DFT results

## SrRh₂(P₂O₇)₂ (P-1), absolute temperature 300 K
r2SCAN meta-GGA results
phonon frequency at 50% of cumulative κ_lat (grain size 100 nm): 81 cm^-1
phonon frequency at 90% of cumulative κ_lat (grain size 100 nm): 274 cm^-1

## Cu₂ZrTeSeS (C2/m), absolute temperature 300 K
r2SCAN meta-GGA results
phonon frequency at 50% of cumulative κ_lat (grain size 100 nm): 40 cm^-1
phonon frequency at 90% of cumulative κ_lat (grain size 100 nm): 86 cm^-1

## LaP5O14 (P21/c), at 300 K
r2SCAN meta-GGA results
phonon frequency at 90% of cumulative κ_lat (grain size 100 nm): 481 cm^-1

## MgHgSn₂As₄ (I-4), absolute temperature 300 K
r2SCAN+rVV10 results
phonon frequency at 50% of cumulative κ_lat (grain size 100 nm): 51 cm^-1
phonon frequency at 90% of cumulative κ_lat (grain size 100 nm): 102 cm^-1

## Sr2ZnPN (P21/m), at 600 K
r2SCAN meta-GGA results
phonon frequency at 50% of cumulative κ_lat (grain size 100 nm): 67 cm^-1
phonon frequency at 90% of cumulative κ_lat (grain size 100 nm): 152 cm^-1

## berlinite-type BPO₄, absolute temperature 300 K
r2SCAN meta-GGA results
phonon frequency at 50% of cumulative κ_lat (grain size 100 nm): 143 cm^-1
phonon frequency at 90% of cumulative κ_lat (grain size 100 nm): 356 cm^-1

## GdCuO₂ (P6₃/mmc), absolute temperature 300 K
r2SCAN meta-GGA results
phonon frequency at 50% of cumulative κ_lat (grain size 100 nm): 62 cm^-1
phonon frequency at 90% of cumulative κ_lat (grain size 100 nm): 154 cm^-1

## SrGeF (R-3m), at 300 K
r2SCAN meta-GGA results
phonon frequency at 50% of cumulative κ_lat (grain size 100 nm): 81 cm^-1
phonon frequency at 90% of cumulative κ_lat (grain size 100 nm): 137 cm^-1

## BaCo₂(PO₄)₂ (R-3), absolute temperature 600 K
r2SCAN+U results
phonon frequency at 50% of cumulative κ_lat (grain size 100 nm): 84 cm^-1
phonon frequency at 90% of cumulative κ_lat (grain size 100 nm): 346 cm^-1

## weberite-type Nd₃NbO₇ (Pnma), absolute temperature 600 K
r2SCAN meta-GGA results
phonon frequency at 50% of cumulative κ_lat (grain size 100 nm): 70 cm^-1
phonon frequency at 90% of cumulative κ_lat (grain size 100 nm): 352 cm^-1

## BaAu₂GeS₄ (I222), absolute temperature 300 K
r2SCAN+rVV10 results
phonon frequency at 50% of cumulative κ_lat (grain size 100 nm): 34 cm^-1
phonon frequency at 90% of cumulative κ_lat (grain size 100 nm): 73 cm^-1

## SnSi2As4 (P-42m), at 600 K
r2SCAN meta-GGA results
phonon frequency at 50% of cumulative κ_lat (grain size 100 nm): 62 cm^-1
phonon frequency at 90% of cumulative κ_lat (grain size 100 nm): 146 cm^-1